Simulation summary

DFT-r2SCAN gives Ca2CuAlO5 (Ima2) a V/N of 11.6 Å³/atom. AM05 predicts that LiSrAl3N4 (P-1) has a theoretical minimum direct energy gap of 3.10 eV. r2SCAN+U+rVV10 gives Mn3PtO8 (R-3m) an average Bader volume per Mn atom of 6.9 Å^3, an average Bader volume per Pt atom of 12.6 Å^3 and an average Bader volume per O atom of 12.1 Å^3. DFT-r2SCAN predicts that Mg2Co5PtB2 (P4/mbm) has a Pt-site μ_spin magnitude (incl. SOC) of 0.46 μ_B and a net spin magnetic moment including spin–orbit interaction of 4.11 μB per formula unit. r2SCAN+rVV10 gives BaCaAs2 (P-6m2) a m_e* of 0.24 m0. r2SCAN + SOC predicts that rhombohedral Al4C3 (R-3m) has a thermopower S (undoped, T = 900 K) of -655 μV/K. DFT-r2SCAN gives LaCuPb (P6_3/mmc) an elastic stiffness constant C11 of 138 GPa, an elastic stiffness constant C12 of 51.3 GPa, an elastic stiffness constant C13 of 40.2 GPa, an elastic stiffness constant C33 of 80.6 GPa and an elastic stiffness constant C44 of 42.4 GPa. r2SCAN+U+rVV10 gives KNiBr4 (P-1) a nearest-neighbour bond length d(Ni–Br) of 2.44 angstrom and a nearest-neighbour bond length d(K–Br) of 3.24 angstrom. DFT-r2SCAN predicts that a neutral O vacancy in Ca3La3(BO3)5 (P63mc) (site 6c at 0.08 0.92 0.98, O-rich) has a formation energy of the unrelaxed defect of 6.39 eV and a change in net magnetic moment of 0.0 μ_B. DFT-r2SCAN gives BaGaF6 (R-3m) (remark: has imaginary modes; without LO-TO splitting) a highest phonon wavenumber at q = 0 (without LO–TO splitting) of 533 cm-1. r2SCAN + SOC predicts that Ge7Si9 (Pm) (remark: The undoped crystal's own electrons and holes change the coefficient by 10 μV/K or more up to 10¹⁸ per cm³ at 600 K and up to 10¹⁹ at 900 K, and the second set's often at heavier doping and lower temperature too. Those values hang on the gap, and on giving electrons and holes the same relaxation time. r2SCAN usually makes a gap too narrow. HSE06 gives these bands a gap of 0.95 eV) has a thermopower S (undoped, T = 300 K) of -16 μV/K, a thermopower S (undoped, T = 600 K) of -3 μV/K and a thermopower S (undoped, T = 900 K) of 7 μV/K. DFT-r2SCAN predicts that MgV2O6 (C2/m) (-2.4% isotropic strain within the (010) plane) has a minimum optical phonon frequency ω_min at the Γ point (imaginary modes negative) of 117.9 cm-1. DFT-r2SCAN gives BaLa5In3 (P-62m) an In 5s PDOS per atom integrated over occupied states of 1.2, an occupied In 5s band centre relative to E_F of -5.10 eV, an In 5p PDOS per atom integrated over occupied states of 2.4 and an occupied In 5p band centre relative to E_F of -1.12 eV. DFT-r2SCAN predicts that ScPd4CuGa2 (P4/mmm) has an EFG V_zz (Sc) of 0.29 ×10²¹ V/m², a scandium electric field gradient (EFG) asymmetry parameter of 0.00, an absolute value of the nuclear quadrupole coupling constant of scandium of 1.57 MHz, a highest pure quadrupole resonance frequency of scandium of 0.336 MHz, an EFG V_zz (Pd) of -5.30 ×10²¹ V/m² and a palladium electric field gradient (EFG) asymmetry parameter of 0.85. DFT-r2SCAN predicts that Ag2TaNbO6 (P4/mmm) has an electron effective mass m_n* (density of states) of 1.3 m0, an effective density of states for electrons at T = 300 K of 3.6e+19 cm^-3, an energy of the next conduction band above the lowest one of 0.27 eV, an effective mass of a hole (m*_h) of 1.9 m0, a DOS effective mass m*_DOS (holes) of 4.1 m0 and an effective valence band density of states (300 K) of 2e+20 cm^-3. DFT-r2SCAN predicts that Sr2Fe3As2O2 (I4/mmm) has a theoretical energy gap of 0.09 eV. r2SCAN0 gives RbAgS (P4/nmm) a theoretical energy gap of 2.64 eV. DFT-r2SCAN gives Zr3Pd7 (C2/m) an optical absorption per unit volume of a small spherical particle in water between 400 and 700 nm of 9.3 μm²/μm³ and an optical absorption per unit volume of a small spherical particle in water between 700 and 1350 nm of 4.3 μm²/μm³. DFT-r2SCAN gives Na3VOS3 (Cmc2_1) a max. EO coefficient r_ij of 2.52 pm/V, a largest EO figure of merit n³r of 18.0 pm/V and a maximum electro-optic figure of merit n³r/ε (ε along the field) of 2.04 pm/V. DFT-HSE06 gives Te_{Cd} in CdZnTe2 (P-4m2) (remark: further charges may be stable) an E(+1/+2) - E_VBM of 0.16 eV, an E_CBM - E(+1/+2) of 1.66 eV, an E(0/+1) - E_VBM of 0.41 eV, an E_CBM - E(0/+1) of 1.41 eV, an E(−2/0) - E_VBM of 1.47 eV and an E_CBM - E(−2/0) of 0.35 eV. r2SCAN+rVV10 with HSE06 band edges gives RbErS2(10-14) on rhombohedral BaTiO3(11-20) (remark: 4f levels left out) a valence band offset (RbErS2 relative to BaTiO3) of 2.20 eV and a conduction band offset (RbErS2 relative to BaTiO3) of 1.69 eV. vdW-DF-C09 gives Hg2CuTi-type Ti2FeGa (uniaxial strain ∥ [111]: -1.2%) a DOS near E_F (about ±0.2 eV) of 1.647 states/eV per atom and a Fermi velocity averaged over the Fermi surface of 1.499 10⁵ m/s. DFT-r2SCAN predicts that Mg5Ga2 (Ibam) has an Im ε_inter at ħω = 3 eV of 11 and an Im ε_inter at ħω = 5 eV of 1.9. optB88-vdW gives Bi_{Se} (site 2 of 5) in Hf4S3Se5 (Pm) (1/10 substitution) (remark: doubtful) a net spin magnetisation per cell of 0.095 μ_B and a largest atomic spin magnetic moment of 0.043 μ_B. DFT-HSE06 predicts that KNa2TaO4 (I-42m) has a theoretical minimum direct energy gap of 5.97 eV, a theoretical band gap including spin-orbit coupling of 5.68 eV and a theoretical smallest direct gap including spin–orbit coupling (SOC) of 5.96 eV. DFT (LDA) gives Zr2PdAu3 (P4mm) (remark: doubtful: it includes the strain energy of another functional's geometry) an E_form of -0.75 eV atom⁻¹. r2SCAN+U predicts that CaMnO3 (P6322) has an absolute value of the nuclear quadrupole coupling constant of manganese of 16.0 MHz, a highest pure quadrupole resonance frequency of manganese of 4.79 MHz, an EFG V_zz (O) of -7.69 ×10²¹ V/m², an oxygen electric field gradient (EFG) asymmetry parameter of 0.00, an absolute value of the nuclear quadrupole coupling constant of oxygen of 4.76 MHz and a highest pure quadrupole resonance frequency of oxygen of 1.43 MHz. DFT-PBEsol gives Sc2In2AlN5 (R3m) a minimum optical phonon frequency ω_min at the Γ point (imaginary modes negative) of 83.83 cm-1, an ε_∞ (isotropic average) of 8.580, a long-wavelength refractive index n_∞ averaged over polarisation directions of 2.929 and a signed birefringence (n_ε − n_ω) of -0.029. DFT-r2SCAN gives a neutral Dy vacancy in monoclinic Dy2O3 (C2/m) (site 4i at 0.14 0 0.49, Dy-rich) a formation energy of the unrelaxed defect of 15.46 eV and a change in net magnetisation with 4f moments omitted of 1 μ_B. DFT-HSE06 predicts that Cr_{Ti} in a-TiO2 (⟨…⟩ over sites) (remark: this method failed its lab check; a learned potential made the glass; only 2 of 6 sites gave a value) has an effective electron–electron correlation energy U (charge state -1) of 1.62 eV. DFT-r2SCAN predicts that PdGe (P2_13) has a DOS near E_F (about ±0.2 eV) of 0.311 states/eV per atom. DFT-r2SCAN gives Sc5Co2Au (I4/mcm) an Im ε_inter at ħω = 0.5 eV of 88, an Im ε_inter at ħω = 0.75 eV of 60, an Im ε_inter at ħω = 1 eV of 41, an Im ε_inter at ħω = 1.25 eV of 37, an Im ε_inter at ħω = 1.5 eV of 24 and an Im ε_inter at ħω = 2 eV of 21.